Computed values

La2O2(CN2) (space group P-3m1) was studied in GW (G₀W₀@r²SCAN), where its calculated energy band gap equals 5.70 eV.

tetragonal KCaP (space group P4/nmm, tetragonal) was studied in hybrid DFT (HSE06), where its calculated energy band gap equals 2.47 eV.

cubic Na6CdI8 (space group Fm-3m, cubic) was studied in hybrid DFT (HSE06), where its calculated energy band gap equals 3.50 eV.

Within PBE0-1/3, monoclinic magnesium metavanadate (MgV2O6) (space group C2/m, monoclinic) (remark: doubtful: a label or description may not fit the structure that was computed) is found to have a calculated energy band gap of 5.69 eV.

Ta2GaB (space group Cm) was studied in hybrid DFT (HSE06), where its calculated energy band gap equals 0.00 eV.

In3SbTe2 (space group I4/mmm) was studied in r²SCAN+rVV10, where its calculated energy band gap equals 0.00 eV.

Within HISS+SOC, tetragonal LuScZnIn (space group I4/mmm, tetragonal) (-1.5% equibiaxial strain in (110)) is found to have a calculated energy band gap of 0.00 eV.

Within hybrid DFT (HSE06), Fr2CuH3 (space group C2/c) is found to have a calculated energy band gap of 2.22 eV.